Simulation summary

We ran vdW-DF2 on tetragonal CaBa₄Te₅ in I4/mmm and found that its conventional cell volume is 893.4 Å³ and its number of atoms in the cell is 20.
We ran EAM (force field) on Al3Ni in Pm-3m and found that its conventional cell volume is 54.94 Å³, its number of formula units Z is 1 and its volume per atom is 13.73 Å³.
When tetragonal Al₂Ga₂Sr in I4/mmm is calculated with r2SCAN, the conventional cell volume is 209.5 Å³ and the number of formula units Z is 2.
When rhombohedral AgNi in R3̄m is calculated with SevenNet-l3i5 (machine-learned potential), the conventional cell volume (hexagonal axes, Z = 3) is 88.11 Å³ and the volume per atom is 14.69 Å³.
When orthorhombic GeSi₃O₈ in Pmmm is calculated with PBE, the conventional cell volume is 102.0 Å³, the number of atoms in the cell is 12 and the volume per atom is 8.498 Å³.
We ran PET-MAD-S 1.6 (machine-learned potential) on orthorhombic GaPdMg₃ in Pmmn and found that its conventional cell volume is 187.4 Å³ and its number of formula units Z is 2.
When AgGa5Te8 in P-42m is calculated with r²SCAN+rVV10, the conventional cell volume is 429.5 Å³, the number of atoms in the cell is 14 and the volume per atom is 30.68 Å³.
We ran r²SCAN+rVV10 on orthorhombic Pb₄O₃I₂ in Pbam and found that its conventional cell volume (36 atoms) is 979.9 Å³.